At the HSE06 level, monoclinic InGa3P2Sb2 in C2, no. 5 shows a unit cell volume of 409.3 Å³ and a number of atoms in the cell of 16. At the r2SCAN50 level, triclinic CuAgCdSnSSe3 in P1, no. 1 shows a unit cell volume (8 atoms) of 200.9 Å³. At the r²SCAN level, LaRh2P in Cmmm shows a unit cell volume (16 atoms) of 293.6 Å³. At the r²SCAN level, LuCo3O6 in Cmcm shows a unit cell volume of 420.0 Å³, a number of atoms in the cell of 40 and a volume per atom of 10.50 Å³. According to MACE-MPA-0 (machine-learned potential), hexagonal Zr3Ir2PdAl3 in P-62m, no. 189 has a unit cell volume (9 atoms) of 157.0 Å³. According to MACE-MPA-0+D3(BJ) (machine-learned potential), tetragonal CsLiCdS2 in I-4m2, no. 119 has a unit cell volume (10 atoms) of 252.0 Å³ and a volume per atom of 25.20 Å³. According to PBEsol, IrCu in P-6m2 has a unit cell volume (2 atoms) of 26.00 Å³. According to PBEsol, rhombohedral Zn2In3MnS8 in R-3m, no. 166 has a unit cell volume (hexagonal axes, 42 atoms) of 849.9 Å³ and a volume per atom of 20.23 Å³. According to HSE06, orthorhombic Nb3Ti2Mo in Amm2, no. 38 has a unit cell volume (12 atoms) of 205.5 Å³ and a volume per atom of 17.12 Å³. At the PET-OMAD-S (machine-learned potential) level, CdPtGe in Pnma (remark: doubtful: it relaxed to a cell whose proportions differ from the given one's by over 8%) shows a unit cell volume of 209.1 Å³, a number of formula units Z of 4 and a volume per atom of 17.42 Å³. At the r²SCAN level, V2FeOs in Fm-3m shows a unit cell volume (16 atoms) of 207.4 Å³. At the r²SCAN level, monoclinic LiLa2RuO6 in P21/c, no. 14 shows a unit cell volume (20 atoms) of 245.4 Å³ and a volume per atom of 12.27 Å³. According to r²SCAN, monoclinic VH2BO5 in Cc, no. 9 has a unit cell volume (36 atoms) of 319.3 Å³ and a volume per atom of 8.870 Å³. According to r²SCAN, Y4As2PSb in Cmmm has a unit cell volume of 407.5 Å³, a number of formula units Z of 2 and a volume per atom of 25.47 Å³. According to PBEsol, tetragonal CrFeNi2 in P4mm, no. 99 has a unit cell volume of 42.64 Å³ and a number of formula units Z of 1. At the PET-OMat-S (machine-learned potential) level, orthorhombic HfWO5 in Pmn21, no. 31 shows a unit cell volume of 204.3 Å³, a number of atoms in the cell of 14 and a volume per atom of 14.60 Å³.